DFT results

[HSE06] CaMgAu2Sn (space group I-4m2): cell volume (Z = 2) = 233.2 Å³
[r²SCAN] Co3Ag3Cu (space group Cm, No. 8): volume of the conventional unit cell = 195.8 Å³, number of formula units Z = 2, volume per atom = 13.98 Å³
[LDA] K5AuPSb (space group P63mc, No. 186): cell volume (Z = 2) = 529.3 Å³
[r²SCAN] GaTiN (space group P3m1): volume of the conventional unit cell = 115.7 Å³, number of formula units Z = 3, volume per atom = 12.86 Å³
[r²SCAN] Cs2PdTeO6 (space group P-3m1, No. 164): volume of the unit cell = 192.4 Å³, number of atoms in the cell = 10, volume per atom = 19.24 Å³
[PBEsol] YCo2Ge2 (space group I4/mmm, No. 139): unit cell volume = 152.0 Å³, number of formula units Z = 2
[r²SCAN] UPdGa5 (space group P4/mmm, No. 123): cell volume V (7 atoms) = 128.7 Å³, volume per atom = 18.38 Å³
[r2SCAN+rVV10] RuWO4N (space group Cmmm, No. 65): conventional cell volume (28 atoms) = 373.5 Å³, volume per atom = 13.34 Å³
[PBEsol] ordered Ba0.5Sr0.5LaCuBO5 (space group P4, No. 75): unit cell volume = 224.6 Å³, number of atoms in the cell = 18
[r2SCAN+SOC] BaPtAl2 (space group Cmcm, No. 63): unit-cell volume (16 atoms) = 390.3 Å³
[PET-MAD-S 1.6 (machine-learned potential)] BiAlSe3 (space group R-3c, No. 167): volume of the unit cell (hexagonal axes, 30 atoms) = 713.1 Å³
[r2SCAN+rVV10] Sc2BiTe (space group P63/mmc, No. 194): unit cell volume = 208.6 Å³, number of formula units Z = 2
[HSEsol] ordered InTe0.5Se0.5 (space group P-6m2, No. 187): volume of the unit cell = 257.8 Å³, number of atoms in the cell = 8
[MACE-MPA-0 (machine-learned potential)] TiIrO4 (space group Pmn21, No. 31): cell volume (Z = 2) = 131.2 Å³
[r²SCAN] AgBi2VO6 (space group Cm, No. 8): conventional cell volume (40 atoms) = 605.6 Å³
[PBEsol] Rb2Pt3Se4 (space group Fmmm, No. 69): cell volume V (36 atoms) = 972.1 Å³
[SCAN] bcc Fe (space group Im-3m): unit cell volume = 23.15 Å³, number of atoms in the cell = 2
[PET-MAD-S 1.6 (machine-learned potential)] BaAuAgGe2 (space group I-4m2, No. 119): unit cell volume = 226.1 Å³, number of formula units Z = 2
[MACE-MPA-0 (machine-learned potential)] ordered AlZrSe1.5S1.5 (space group Pm, No. 6): unit-cell volume = 213.5 Å³, number of atoms in the cell = 10, volume per atom = 21.35 Å³
[r²SCAN] Ba2TiSnO6 (space group Fm-3m, No. 225): unit cell volume (40 atoms) = 536.1 Å³
[SevenNet-0 (machine-learned potential)] Co5Ni3Pt2 (space group Amm2): unit-cell volume = 239.2 Å³, number of formula units Z = 2
[r²SCAN] Y3FeIn (space group Pm-3m): cell volume V (Z = 1) = 134.4 Å³
[MACE-MPA-0 (machine-learned potential)] Fe2Co3Pd3 (space group Pmmm): unit cell volume (8 atoms) = 105.4 Å³, volume per atom = 13.18 Å³
[PBEsol] MgCuAl4 (space group C2/m, No. 12): unit cell volume (Z = 2) = 192.4 Å³, volume per atom = 16.03 Å³